Calculated properties

We ran SCAN on tiemannite (mercury selenide) and found that its cell volume is 232.2 Å³ and its number of formula units Z is 4. When the cesium magnesium hydride Cs2MgH4 (Pnma, no. 62) is calculated with r2SCAN+rVV10, the volume of the conventional unit cell (Z = 4) is 630.0 Å³ and the volume per atom is 22.50 Å³. We ran r2SCAN+rVV10 on the lithium calcium arsenide Li4CaAs2 (R-3m, no. 166) and found that its unit cell volume (hexagonal axes, Z = 3) is 373.0 Å³. When LaWN3 (R3c) is calculated with PET-OMat-S (machine-learned potential), the unit cell volume (hexagonal axes) is 394.1 Å³ and the number of atoms in the cell is 30. When CsFeAs3O9 (P-6c2, no. 188) is calculated with PBE+U, the volume of the conventional unit cell (28 atoms) is 479.6 Å³ and the volume per atom is 17.13 Å³. We ran SevenNet-l3i5 (machine-learned potential) on Mg2Zn2Si4P3N5 (P1, no. 1) and found that its cell volume (16 atoms) is 221.7 Å³. We ran PBEsol on the La-Ir-Cu-Al compound La2Ir3CuAl4 (P-4m2, no. 115) and found that its unit cell volume is 184.6 Å³ and its number of formula units Z is 1. We ran PBEsol on orthorhombic Ni3Sb and found that its volume of the unit cell (8 atoms) is 99.30 Å³. When Ta4C2Se3S (Pm) is calculated with rVV10, the cell volume is 175.5 Å³, the number of atoms in the cell is 10 and the volume per atom is 17.55 Å³. We ran r2SCAN+D3(BJ) on the hafnium zirconium selenide HfZr2Se6 (P-31c, no. 163) and found that its cell volume (18 atoms) is 456.7 Å³ and its volume per atom is 25.37 Å³. We ran r²SCAN on the cerium titanium nitride CeTiN2 (R-3m, no. 166) and found that its unit cell volume (hexagonal axes, 12 atoms) is 145.6 Å³. When the niobium manganese aluminum silicide NbMn6Al6Si8 (I4/mmm, no. 139) is calculated with r²SCAN, the unit cell volume is 517.0 Å³ and the number of formula units Z is 2.